First-principles data

Q: What does HSEsol give for Pb2Cu2Cr2TeS5 in Pm?
A: The volume of the conventional unit cell (12 atoms) is 239.0 Å³.

Task: estimate the r2SCAN+rVV10 result for Ni₄TiGe₃ in Im3̄m.
Answer: volume of the conventional unit cell (16 atoms) 198.1 Å³